{"compound": "Sr6RhPd", "space_group": "C2/m", "method": "r2SCAN+rVV10", "4d-projected electron count per Rh site in the occupied bands": 9.2, "mean energy of the filled rhodium 4d states measured from the Fermi level [eV]": -1.67, "4d-projected electron count per Pd site in the occupied bands": 9.8, "mean energy of the filled palladium 4d states measured from the Fermi level [eV]": -2.87}
{"compound": "CaPdPb(10-10) surface", "space_group": "P-62m", "system": "top layer half a layer of CaPdPb, then Pb", "method": "r2SCAN", "surface energy [J/m2]": 0.90}